At the HISS level, Ru3CuNi2Pt2 (I4mm, #107) shows a unit cell volume of 204.2 Å³, a number of atoms in the cell of 16 and a volume per atom of 12.76 Å³.

At the DFT (PBE) level, Zn4SSeTe2 (Cm, #8) shows a unit cell volume of 407.1 Å³, a number of formula units Z of 2 and a volume per atom of 25.44 Å³.

At the r²SCAN+rVV10 level, HgPb6Cl12 (R-3, #148) shows a unit cell volume (hexagonal axes) of 1726 Å³ and a number of atoms in the cell of 57.

At the DFT (r2SCAN) level, Rb2Mo3O9(SeO3) (R3m) shows a unit cell volume (hexagonal axes) of 1656 Å³ and a number of atoms in the cell of 108.

At the DFT (r2SCAN) level, ZnRhCa (Pnma, #62) shows a unit cell volume of 228.5 Å³ and a number of formula units Z of 4.

According to DFT (PBE), AgMg2Sr (Cmcm, #63) has a unit cell volume (Z = 4) of 437.4 Å³.

At the EAM (force field) level, MoTa (C2/m, #12) shows a unit cell volume of 200.9 Å³ and a number of atoms in the cell of 12.

According to DFT (LDA), ZnHgCd2Te4 (Pm, #6) has a unit cell volume of 256.0 Å³ and a number of formula units Z of 1.

At the DFT (r2SCAN) level, In3AuBi4 (I-42m) shows a unit cell volume of 591.6 Å³, a number of formula units Z of 2 and a volume per atom of 36.97 Å³.

At the PET-OMAD-S+D3(BJ) (machine-learned potential) level, M'-type TaYO4 shows a unit cell volume (12 atoms) of 142.3 Å³ and a volume per atom of 11.86 Å³.

According to r²SCANh, BiLi5O5 (C2/m, #12) has a unit cell volume of 228.6 Å³, a number of formula units Z of 2 and a volume per atom of 10.39 Å³.

According to MACE-MPA-0+D3(BJ) (machine-learned potential), BiSF (Pnma, #62) has a unit cell volume of 218.6 Å³ and a number of formula units Z of 4.